Calculated properties

compound & symmetry & theory & remark & result \\
\hline
K$_{2}$U$_{3}$O$_{9}$ & P4mm, tetragonal & r2SCAN & - & density 6.72 g/cm³; cohesion energy 6.33 eV/atom \\
Tm$_{3}$In & Pm$\bar{3}$m, cubic & r2SCAN & 4f moments left out & magnetization M 0.36 μ_B/atom \\